DFT results

Q: What does HSE06+SOC give for half-Heusler GaPtTa?
A: The undoped Seebeck coefficient with scattering by density of states (900 K) is -598 μV/K.